Calculated properties

## As4O2Se3S [No. 8]
r2SCAN+D3(BJ) results
remark: doubtful: the cell and its end members may not have kept one structure
enthalpy of mixing ΔH_mix from the C2/m end members As2OS2 and As2OSe2: -1.167 meV per atom